Task: estimate the DFT-r2SCAN result for rhombohedral SiTi5 (space group #155) (at 5 GPa).
Answer: lattice constant a 4.968 Å, lattice constant c 13.14 Å, density 4.742 g/cm³, mean distance to the nearest neighbour 2.697 Å, shortest distance from Si to its first shell of neighbours 2.670 Å and longest distance from Si to its first shell of neighbours 2.876 Å